Simulation summary

Q: What does r²SCAN give for CuGaAl [F-43m]?
A: The unscreened Drude plasma frequency ħω_p is 8.41 eV, the energy of the lowest plasmon mode is 15.08 eV, the Q_LSP (−ε′/ε″) at 633 nm is 0.01, the solar absorptivity of the opaque material is 28 %, the T_vis of a 10 nm film is 32 % and the mean interband ε″ (800–2500 nm) is 11.

Q: What does r²SCAN give for Sr2CoAuN [P4/mmm]?
A: The unscreened Drude plasma frequency ħω_p is 3.62 eV, the energy of the lowest plasmon mode is 11.46 eV, the solar absorptivity of the opaque material is 54 %, the T_vis of a 10 nm film is 44 %, the width of the photon-energy range with hyperbolic dispersion is 0.00 eV and the mean interband ε″ (800–2500 nm) is 16.

Q: What does r²SCAN give for Mg2Zr3Pd3 [P63/mcm]?
A: The unscreened Drude plasma frequency ħω_p is 2.83 eV, the minimum unscreened ħω_p over polarizations is 2.50 eV, the energy of the lowest plasmon mode is 10.66 eV, the Q_LSP (−ε′/ε″) at 633 nm is 0.25, the solar absorptivity of the opaque material is 40 % and the T_vis of a 10 nm film is 25 %.

Task: estimate the r²SCAN result for ScCuSn2 [Cmcm].
Answer: unscreened Drude plasma frequency ħω_p 3.86 eV, minimum unscreened ħω_p over polarizations 2.76 eV, energy of the lowest plasmon mode 13.65 eV, Q_LSP (−ε′/ε″) at 633 nm 0.13, solar absorptivity of the opaque material 37 % and T_vis of a 10 nm film 19 %

Task: estimate the r²SCAN result for Co2FeAl [P4/mmm].
Answer: unscreened Drude plasma frequency ħω_p 4.59 eV, minimum unscreened ħω_p over polarizations 4.53 eV, energy of the lowest plasmon mode 17.84 eV, solar absorptivity of the opaque material 44 %, T_vis of a 10 nm film 18 % and width of the photon-energy range with hyperbolic dispersion 0.00 eV

Q: What does r²SCAN give for V2MoPt [P4/mmm]?
A: The unscreened Drude plasma frequency ħω_p is 4.86 eV, the minimum unscreened ħω_p over polarizations is 4.37 eV, the energy of the lowest plasmon mode is 11.18 eV, the solar absorptivity of the opaque material is 37 %, the T_vis of a 10 nm film is 13 % and the width of the photon-energy range with hyperbolic dispersion is 0.00 eV.

Q: What does r²SCAN give for Zn2Ga3Al7 [P2/m]?
A: The unscreened Drude plasma frequency ħω_p is 8.36 eV, the minimum unscreened ħω_p over polarizations is 7.81 eV, the energy of the lowest plasmon mode is 14.72 eV, the Q_LSP (−ε′/ε″) at 633 nm is 2.0, the solar absorptivity of the opaque material is 10 % and the T_vis of a 10 nm film is 8 %.

Q: What does r2SCAN+rVV10 give for HgSnSe [Cmme]?
A: The unscreened Drude plasma frequency ħω_p is 3.45 eV, the minimum unscreened ħω_p over polarizations is 3.01 eV, the energy of the lowest plasmon mode is 14.03 eV, the solar absorptivity of the opaque material is 47 %, the T_vis of a 10 nm film is 14 % and the width of the photon-energy range with hyperbolic dispersion is 0.00 eV.